Simulation summary

Zn<sub>2</sub>Ni<sub>2</sub>TiSiO<sub>8</sub> (space group Imm2) was studied in DFT (PBE) (remark: another spin order may be lower), where its magnetic moment per formula unit equals 4.00 μB.
Mn<sub>4</sub>Fe<sub>2</sub>AlPb (space group I4/mmm) was studied in DFT (r2SCAN) (remark: another spin order may be lower), where its total magnetic moment equals 19.56 μB per formula unit.
Rb<sub>2</sub>Pb<sub>4</sub>O<sub>7</sub> (space group P-1) was studied in DFT (r2SCAN), where its total magnetic moment equals 0.00 μB per formula unit.
LiY9C6 (space group P-31m) was studied in DFT (r2SCAN), where its net magnetic moment equals 0.00 μB per formula unit.
Within r2SCAN+rVV10, Zr<sub>8</sub>C<sub>4</sub>N<sub>3</sub> (space group C2/m) is found to have a magnetic moment of 0.00 μB per formula unit.
Within DFT (r2SCAN), ThSe (thorium monoselenide) (space group Fm-3m) is found to have a total spin moment of 0.00 μB per formula unit.
MnCu<sub>3</sub>Fe<sub>2</sub>Ge<sub>6</sub> (space group C2/m) was studied in DFT (r2SCAN) (remark: another spin order may be lower), where its magnetic moment equals 6.00 μB per formula unit.
Within DFT (r2SCAN), Ni<sub>2</sub>PtGa<sub>3</sub> (space group P2<sub>1</sub>2<sub>1</sub>2<sub>1</sub>) is found to have a total spin moment per formula unit of 0.00 μB.
Pb(SeH)I (space group P6<sub>3</sub>mc) was studied in r2SCAN+rVV10, where its total magnetic moment equals 0.00 μB per formula unit.
Within DFT (r2SCAN), Ba2Ta5Nb10O32 (space group R3) (remark: the magnetic order is undecided) is found to have a net moment of 0.00 μB/formula unit.
Within DFT (r2SCAN), Sr<sub>2</sub>HfReO<sub>6</sub> (space group P2<sub>1</sub>/c) is found to have a total magnetic moment of 0.00 μB/formula unit.
SnP<sub>3</sub>O<sub>9</sub> (space group P-6c2) was studied in DFT (r2SCAN), where its total magnetic moment equals 0.00 μB per formula unit.